First-principles data

DFT (r2SCAN) gives B20 PtAl a C_V,m at 50 K of 13.6 J/(mol K), a C_V,m at 100 K of 27.6 J/(mol K), a C_V,m at 200 K of 41.0 J/(mol K), a C_V,m at 298 K of 45.4 J/(mol K), a C_V,m at 600 K of 48.6 J/(mol K) and a C_V,m at 1000 K of 49.4 J/(mol K).
DFT (r2SCAN) gives Cr₃Sn₂Se₈ (C2/m) an E above hull of 37 meV atom⁻¹, a cohesive energy E_c of 3.49 eV per atom, a total density of states (TDOS) at E_F of 0.08 per eV per atom, an unrenormalized Sommerfeld coefficient γ_0 of 2.5 mJ/(mol K²), a ρ_calc of 5.53 g/cm^3 and a formation enthalpy with spin-orbit coupling of -0.624 eV per atom.
DFT (r2SCAN) predicts that La₉Co₂Sn₃ (P-3m1) has an E above hull of 28 meV atom⁻¹, a cohesive energy E_c of 4.39 eV per atom, a total density of states (TDOS) at E_F of 0.74 per eV per atom, an unrenormalized Sommerfeld coefficient γ_0 of 24.4 mJ/(mol K²), a ρ_calc of 6.70 g/cm^3 and a formation enthalpy with spin-orbit coupling of -0.488 eV per atom.
PBEsol+DMFT predicts that NaRh3B (P6/mmm) has an electronic specific-heat coefficient γ of 13.565 mJ/(mol K²).
DFT (r2SCAN) gives co-substituted AuSn₄ (Co on 2/4 Au sites, Pb on 2/16 Sn sites) a relative formation volume of -3.87 %, a ΔH_f of -0.0336 eV/atom and a decomposition energy (compound minus competing phases) of 0.020 eV/atom.
DFT (r2SCAN) predicts that Rh₂IrPt₆ (P-1) has an E above hull of 34 meV atom⁻¹, a cohesive energy E_c of 5.78 eV per atom, a total density of states (TDOS) at E_F of 1.38 per eV per atom, an unrenormalized Sommerfeld coefficient γ_0 of 29.25 mJ/(mol K²), a ρ_calc of 19.43 g/cm^3 and a formation enthalpy with spin-orbit coupling of 0.009 eV per atom.
DFT (r2SCAN) predicts that PdPt₄ (Immm) has an E above hull of 6 meV atom⁻¹, a cohesive energy E_c of 5.38 eV per atom, a total density of states (TDOS) at E_F of 1.60 per eV per atom, an unrenormalized Sommerfeld coefficient γ_0 of 18.85 mJ/(mol K²) and a ρ_calc of 19.35 g/cm^3.
DFT (r2SCAN) gives CsCl-type VFe an E above hull of 55 meV atom⁻¹, a cohesive energy E_c of 4.72 eV per atom, a total density of states (TDOS) at E_F of 0.83 per eV per atom, an unrenormalized Sommerfeld coefficient γ_0 of 3.94 mJ/(mol K²) and a ρ_calc of 7.01 g/cm^3.
DFT (r2SCAN) gives LiPd (P-6m2) a C_V,m at 50 K of 11.0 J/(mol K), a C_V,m at 100 K of 24.6 J/(mol K), a C_V,m at 200 K of 38.8 J/(mol K), a C_V,m at 298 K of 44.0 J/(mol K), a C_V,m at 600 K of 48.2 J/(mol K) and a C_V,m at 1000 K of 49.4 J/(mol K).
r2SCAN+U, quasi-harmonic to first order, at constant pressure, with the electrons' part, if any predicts that CaNiMnO₄ (Pmc2₁) has a C_P (r²SCAN+U, T = 300 K) of 135.1 J/(mol K).
DFT (r2SCAN) predicts that SrPtGaGe₂ (I-4m2) has an E above hull of 99 meV atom⁻¹, a cohesive energy E_c of 4.21 eV per atom, a total density of states (TDOS) at E_F of 0.24 per eV per atom, an unrenormalized Sommerfeld coefficient γ_0 of 2.85 mJ/(mol K²), a ρ_calc of 8.19 g/cm^3 and a formation enthalpy with spin-orbit coupling of -0.575 eV per atom.
PBEsol+DMFT gives RuCoCuAl (F-43m) an electronic specific-heat coefficient γ of 24.316 mJ/(mol K²).